DFT results

Within r²SCAN, trirutile-type Bi2MgO6 (+3% uniaxial strain along [001], other dimensions held) is found to have a lowest optical phonon at the zone centre (negative if imaginary) of 69.25 cm⁻¹.
monoclinic MnSc2GeSi (space group C2/m, #12) was studied in r²SCAN, where its electrons per atom (filled shells, Sc 3d) equals 1.9, its band centre from the Fermi level (filled shells, Sc 3d) equals -1.98 eV, its electrons per atom (filled shells, Mn 3d) equals 5.7, its band centre from the Fermi level (filled shells, Mn 3d) equals -2.82 eV, its electrons per atom (filled shells, Ge 4s) equals 1.4 and its band centre from the Fermi level (filled shells, Ge 4s) equals -9.05 eV.